Simulation summary

Within DFT-PBE, monoclinic Al4InP3Sb2 in Cm is found to have a cell volume V of 514.0 Å³ and a number of formula units Z of 2.